With r2SCAN, we obtain for Ag$_2$CoV$_2$S$_6$ (space group C2/m) a net moment of 0.27 μB per atom.

Calculations on RhPdSn (space group Pnma) with r2SCAN yield an energy of formation of -0.46 eV per atom.

With PBEsol, we obtain for BaAl$_2$Ti$_2$O$_8$ (space group P$\bar{3}$) an elastic constant C13 of 53.48 GPa, an elastic constant C33 of 100.7 GPa, an elastic constant C44 of 23.89 GPa, a Poisson's ratio (Hill average) of 0.339, a longitudinal speed of sound in a polycrystal of 5.911 km/s and a transverse speed of sound in a polycrystal of 2.919 km/s.

With PBEsol, we obtain for LuMgNO (space group P4/mmm) (biaxially strained by +3% in the (110) plane, cell otherwise fixed) a lowest optical phonon at the zone centre (negative if imaginary) of 33.05 cm⁻¹.

Calculations on HgCd$_4$Ga$_2$Se$_8$ (space group P2) with DD-RSH-CAM with spin-orbit coupling yield a calculated band gap of 1.80 eV.

Calculations on the La 3d XPS peak of orthorhombic perovskite LaGaO$_3$ (reference: fcc lanthanum, in space group 225) with r2SCAN yield an initial state part of the shift of -3.19 eV.

Calculations on Rb$_2$HgNbBr$_6$ (space group R$\bar{3}$m) with r²SCAN+rVV10 yield a mean Bader basin volume (Rb) of 28.9 Å³, a mean Bader basin volume (Hg) of 44.3 Å³, a mean Bader basin volume (Nb) of 13.2 Å³ and a mean Bader basin volume (Br) of 37.3 Å³.

Calculations on ordered Sr$_{0.5}$Ca$_{0.5}$Zn (space group Pmc2$_1$) with r2SCAN yield an interband ε2 (3 eV) of 3.0 and an interband ε2 (5 eV) of 3.7.